## NiZnAl4 in I41/amd, tetragonal
DFT (r2SCAN) results
cell volume V: 384.2 Å³
number of atoms in the cell: 24

## MnAl2VS5 in P2/m
DFT (r2SCAN) results
cell volume V (18 atoms): 356.8 Å³
volume per atom: 19.82 Å³

## AlZr in P-3m1, trigonal
DFT (r2SCAN) results
conventional cell volume (4 atoms): 81.47 Å³

## LaZnGe2Si in I4mm
r²SCAN+SOC results
cell volume V: 202.1 Å³
number of atoms in the cell: 10

## Ba3SrAg4Se6 in Cm, monoclinic
hybrid DFT (HSE06) results
conventional cell volume: 784.4 Å³
number of formula units Z: 2

## Bi15Sc16OsO48 in P1, triclinic
DFT (r2SCAN) results
conventional cell volume: 1084 Å³
number of formula units Z: 1
volume per atom: 13.55 Å³

## Pt4B in R-3m, rhombohedral
DFT (r2SCAN) results
unit cell volume (hexagonal axes, Z = 6): 423.7 Å³

## Heusler NbRu2Al
optB88-vdW results
volume of the conventional unit cell: 238.9 Å³
number of formula units Z: 4
volume per atom: 14.93 Å³

## NiO in P42/mmc
r²SCAN+rVV10 results
unit cell volume (4 atoms): 38.22 Å³

## SrY2Ag2Au in I4mm, tetragonal
MS-B86bl results
conventional cell volume (Z = 4): 610.7 Å³

## rubidium bisulfide in R3m, rhombohedral
hybrid DFT (HSE06) results
unit cell volume (hexagonal axes): 247.1 Å³
number of formula units Z: 3
volume per atom: 27.46 Å³

## Ni3Pb in Pm-3m, cubic
EAM (force field) results
unit-cell volume: 64.18 Å³
number of formula units Z: 1

## LaFeSi2 in Cmcm, orthorhombic
SevenNet-l3i5 (machine-learned potential) results
unit-cell volume: 289.2 Å³
number of formula units Z: 4
volume per atom: 18.07 Å³

## NbRuSi in P-6m2
DFT-PBEsol results
volume of the unit cell: 43.66 Å³
number of atoms in the cell: 3

## CsZnAuTe2 in Cmme, orthorhombic
hybrid DFT (HSE06) results
cell volume V (Z = 4): 719.2 Å³

## C15H18N2O2S in P-1, triclinic
r²SCAN+rVV10 results
unit cell volume: 711.4 Å³
number of atoms in the cell: 76

## CaPtPdGa5 in Imm2
DFT (r2SCAN) results
volume of the conventional unit cell: 290.0 Å³
number of formula units Z: 2

## TaCrMoC3 in P3m1, trigonal
DFT-PBEsol results
volume of the conventional unit cell: 59.12 Å³
number of formula units Z: 1
volume per atom: 9.853 Å³

## BaCl2 in P-3m1
PET-OMAD-S+D3(BJ) (machine-learned potential) results
unit cell volume (3 atoms): 104.8 Å³

## half-Heusler HfIrSb in F-43m, cubic
DFT (r2SCAN) results
unit-cell volume (12 atoms): 250.0 Å³

## CaCuAs in P-6m2, hexagonal
PET-OMAD-S (machine-learned potential) results
volume of the conventional unit cell: 59.10 Å³
number of atoms in the cell: 3

## sodium bismuth disulfide in C2/c, monoclinic
r²SCAN+rVV10 results
unit cell volume: 374.7 Å³
number of formula units Z: 4
volume per atom: 23.42 Å³

## Ti2IrNiSi4 in Pm, monoclinic
PET-OMat-S (machine-learned potential) results
cell volume (8 atoms): 111.9 Å³
volume per atom: 13.99 Å³

## Mg5PdAl in P4/mmm, tetragonal
PET-OMat-S (machine-learned potential) results
conventional cell volume: 144.9 Å³
number of formula units Z: 1
volume per atom: 20.69 Å³